Computed values

We ran DFT-r2SCAN on monoclinic Y₂IrSn₂ [#12] and found that its density of states at the Fermi energy including spin-orbit interaction is 0.44 per eV per atom.
When hexagonal Hf₄ZnC₂S [#187] is calculated with DFT-r2SCAN, the density of states at the Fermi energy including spin-orbit interaction is 0.38 per eV per atom and the E_coh (SOC) is 6.51 eV atom⁻¹.
We ran DFT-r2SCAN on cubic ScMg₂Pt [#216] and found that its density of states at the Fermi energy including spin-orbit interaction is 0.66 per eV per atom and its E_coh (SOC) is 3.78 eV atom⁻¹.
We ran DFT-r2SCAN on tetragonal HfNi₉Ga₂ [#123] and found that its density of states at the Fermi energy including spin-orbit interaction is 0.59 per eV per atom.
We ran DFT-r2SCAN on CaYAuIn [P4mm] and found that its density of states at the Fermi energy including spin-orbit interaction is 0.54 per eV per atom.
When rhombohedral Y₈Sn₃Te₄S [#166] is calculated with r²SCAN+rVV10, the density of states at the Fermi energy including spin-orbit interaction is 0.27 per eV per atom.
We ran r²SCAN+rVV10 on Pd5IrTe12 [C2/m] and found that its density of states at the Fermi energy including spin-orbit interaction is 0.39 per eV per atom.
When cubic ScNiPdSn [#216] is calculated with DFT-r2SCAN, the density of states at the Fermi energy including spin-orbit interaction is 0.49 per eV per atom.
When rhombohedral In₆Ga₃Sn [#155] is calculated with DFT-r2SCAN, the density of states at the Fermi energy including spin-orbit interaction is 0.37 per eV per atom.
We ran DFT-r2SCAN on tetragonal Nd₂RuOsP₂O₂ [#115] and found that its density of states at the Fermi energy including spin-orbit interaction is 0.20 per eV per atom.
We ran DFT-r2SCAN on Ba4Au [I41/amd] and found that its density of states at the Fermi energy including spin-orbit interaction is 1.09 per eV per atom.
When triclinic La₃IrPd [#2] is calculated with DFT-r2SCAN, the density of states at the Fermi energy including spin-orbit interaction is 0.88 per eV per atom.